rVV10 run on hexagonal Hg3AsS4Br (P6_3mc) finished: unit cell volume (18 atoms) = 468.5 Å³, volume per atom = 26.03 Å³
PBEsol run on trigonal Zr4Mo2C3 (P3m1) finished: unit cell volume (9 atoms) = 135.1 Å³
AM05 run on AuCu5 (P-62m) finished: volume of the unit cell = 74.25 Å³, number of formula units Z = 1
MACE-MPA-0 (machine-learned potential) run on tetragonal TiC (titanium carbide) (I4/mmm) finished: cell volume V = 40.66 Å³, number of atoms in the cell = 4, volume per atom = 10.17 Å³
PBE run on C15 NbCo2 finished: unit cell volume = 303.2 Å³, number of formula units Z = 8
PBEsol run on tetragonal CuAgHgSnS4 (I-4) finished: unit cell volume (16 atoms) = 356.7 Å³
r2SCAN+rVV10 run on monoclinic PdScTe3 (C2/m) finished: volume of the conventional unit cell = 553.2 Å³, number of atoms in the cell = 20
PBEsol run on orthorhombic Ba3SiS3O2 (Cmm2) finished: cell volume = 451.7 Å³, number of formula units Z = 2
r²SCAN run on tetragonal MgPd3B (I4/mcm) finished: unit cell volume (Z = 4) = 283.0 Å³
rev-vdW-DF2 run on rhombohedral Sr2RhAl (R3m) finished: unit cell volume (hexagonal axes, Z = 3) = 386.8 Å³
mBEEF run on tetragonal Mo3Au2 (I4/mmm) finished: conventional cell volume = 160.0 Å³, number of formula units Z = 2
MACE-MPA-0 (machine-learned potential) run on tetragonal Sc2Cd2InGaC4 (I-42m) finished: volume of the unit cell (20 atoms) = 333.5 Å³, volume per atom = 16.67 Å³
r²SCAN run on MgHfGa6 (P4/mmm) finished: volume of the unit cell (Z = 1) = 136.2 Å³, volume per atom = 17.02 Å³
PBEsol run on tetragonal InAl2BN4 (P-42m) finished: unit-cell volume = 81.67 Å³, number of atoms in the cell = 8
PET-OMAD-S+D3(BJ) (machine-learned potential) run on rhombohedral SnSi4C5 (R3m) finished: cell volume V (hexagonal axes) = 335.9 Å³, number of atoms in the cell = 30
SevenNet-0 (machine-learned potential) run on orthorhombic FePt3Ni2 (Cmmm) finished: cell volume (Z = 2) = 161.5 Å³